First-principles data

formula & space group & method & remark & result \\
\hline
AlAsIn₂Se₃ & No. 8 & r²SCAN and r²SCAN+rVV10 & signs depend on the cell's orientation & linear EO (Pockels) coefficient r42 -5.50 pm/V; linear EO (Pockels) coefficient r23 -4.22 pm/V; linear EO (Pockels) coefficient r11 3.77 pm/V; linear EO (Pockels) coefficient r31 -1.97 pm/V; linear EO (Pockels) coefficient r51 1.89 pm/V; linear EO (Pockels) coefficient r53 -1.69 pm/V \\
ordered Cd₀.₈₇₅Zn₀.₁₂₅Te & No. 216 & r²SCAN and r²SCAN+rVV10 & signs depend on the cell's orientation & linear EO (Pockels) coefficient r41 5.30 pm/V \\
scandium zirconate & No. 1 & r²SCAN & signs depend on the cell's orientation & linear EO (Pockels) coefficient r22 0.41 pm/V; linear EO (Pockels) coefficient r32 -0.37 pm/V; linear EO (Pockels) coefficient r11 0.31 pm/V; linear EO (Pockels) coefficient r12 -0.26 pm/V; linear EO (Pockels) coefficient r33 0.18 pm/V; linear EO (Pockels) coefficient r43 -0.17 pm/V \\
SeO2 & Cc & r²SCAN and r²SCAN+rVV10 & signs depend on the cell's orientation & linear EO (Pockels) coefficient r42 1.78 pm/V; linear EO (Pockels) coefficient r13 -1.64 pm/V; linear EO (Pockels) coefficient r21 -1.21 pm/V; linear EO (Pockels) coefficient r31 0.74 pm/V \\
CdBeS2 & Pna21 & r²SCAN & signs depend on the cell's orientation & linear EO (Pockels) coefficient r33 1.77 pm/V; linear EO (Pockels) coefficient r23 -1.16 pm/V; linear EO (Pockels) coefficient r42 -0.94 pm/V; linear EO (Pockels) coefficient r51 -0.66 pm/V; linear EO (Pockels) coefficient r13 -0.45 pm/V \\
Ag₂Al₂SSe₃ & No. 5 & r²SCAN & signs depend on the cell's orientation & linear EO (Pockels) coefficient r41 -1.10 pm/V; linear EO (Pockels) coefficient r22 0.17 pm/V \\
Ba₃Mg₂O₁₂SrTe₂ & No. 160 & r²SCAN & signs depend on the cell's orientation & linear EO (Pockels) coefficient r22 0.40 pm/V; linear EO (Pockels) coefficient r33 -0.37 pm/V; linear EO (Pockels) coefficient r51 0.31 pm/V; linear EO (Pockels) coefficient r13 0.25 pm/V \\
O₁₅Rb₂Si₆Ti & No. 9 & r²SCAN & signs depend on the cell's orientation & linear EO (Pockels) coefficient r11 -0.66 pm/V; linear EO (Pockels) coefficient r21 -0.49 pm/V; linear EO (Pockels) coefficient r51 0.47 pm/V; linear EO (Pockels) coefficient r31 -0.34 pm/V; linear EO (Pockels) coefficient r23 0.28 pm/V; linear EO (Pockels) coefficient r62 0.23 pm/V \\
ordered SiSe₁.₅S₀.₅ & No. 8 & r²SCAN and r²SCAN+rVV10 & signs depend on the cell's orientation & linear EO (Pockels) coefficient r11 0.53 pm/V; linear EO (Pockels) coefficient r51 -0.10 pm/V; linear EO (Pockels) coefficient r53 -0.09 pm/V; linear EO (Pockels) coefficient r13 -0.03 pm/V; linear EO (Pockels) coefficient r62 0.03 pm/V; linear EO (Pockels) coefficient r42 -0.02 pm/V \\
CuS₇Sm₃Sn & No. 173 & r²SCAN & signs depend on the cell's orientation & linear EO (Pockels) coefficient r33 1.81 pm/V; linear EO (Pockels) coefficient r13 -0.73 pm/V; linear EO (Pockels) coefficient r51 -0.65 pm/V; linear EO (Pockels) coefficient r41 -0.08 pm/V \\
BiO₃Sr & No. 146 & r²SCAN & signs depend on the cell's orientation & linear EO (Pockels) coefficient r41 3.47 pm/V; linear EO (Pockels) coefficient r33 2.84 pm/V; linear EO (Pockels) coefficient r51 -1.91 pm/V; linear EO (Pockels) coefficient r22 -0.68 pm/V; linear EO (Pockels) coefficient r11 -0.66 pm/V; linear EO (Pockels) coefficient r13 -0.66 pm/V \\
Na5Sm4Si4O16F & I-4 & r²SCAN & signs depend on the cell's orientation & linear EO (Pockels) coefficient r63 0.28 pm/V; linear EO (Pockels) coefficient r41 0.23 pm/V; linear EO (Pockels) coefficient r51 0.04 pm/V; linear EO (Pockels) coefficient r13 -0.04 pm/V \\
Al₁₀O₁₉Si₂ & No. 6 & r²SCAN & signs depend on the cell's orientation & linear EO (Pockels) coefficient r51 0.06 pm/V; linear EO (Pockels) coefficient r11 0.04 pm/V; linear EO (Pockels) coefficient r23 -0.02 pm/V; linear EO (Pockels) coefficient r21 0.00 pm/V \\
vanadia & No. 9 & r²SCAN & signs depend on the cell's orientation & linear EO (Pockels) coefficient r33 -16.2 pm/V; linear EO (Pockels) coefficient r11 -14.8 pm/V; linear EO (Pockels) coefficient r42 -7.05 pm/V; linear EO (Pockels) coefficient r62 -6.32 pm/V; linear EO (Pockels) coefficient r51 -5.68 pm/V; linear EO (Pockels) coefficient r31 3.32 pm/V \\
AlAs₂LiO₇ & No. 5 & r²SCAN & signs depend on the cell's orientation & linear EO (Pockels) coefficient r52 0.09 pm/V; linear EO (Pockels) coefficient r22 -0.04 pm/V \\
ordered Ga₀.₇₅Al₀.₂₅N & No. 6 & r²SCAN & signs depend on the cell's orientation & linear EO (Pockels) coefficient r11 0.86 pm/V; linear EO (Pockels) coefficient r31 -0.42 pm/V; linear EO (Pockels) coefficient r21 -0.41 pm/V; linear EO (Pockels) coefficient r62 -0.18 pm/V; linear EO (Pockels) coefficient r53 -0.17 pm/V; linear EO (Pockels) coefficient r33 0.16 pm/V \\